First-principles data

Bi₂CuMnSe₅ in No. 36 by r2SCAN+rVV10 => d ln M/d ln V 0.09, bulk modulus of elasticity 25.8 GPa